DFT results

r2SCAN run on tetragonal Mn1 Sn1 Sr1 (P4/nmm) finished: vibrational Helmholtz energy A_vib at 50 K = 21 meV/atom, vibrational Helmholtz energy A_vib at 100 K = 15 meV/atom, vibrational Helmholtz energy A_vib at 200 K = -10 meV/atom, vibrational Helmholtz energy A_vib at 298 K = -47 meV/atom, vibrational Helmholtz energy A_vib at 600 K = -205 meV/atom, vibrational Helmholtz energy A_vib at 1000 K = -474 meV/atom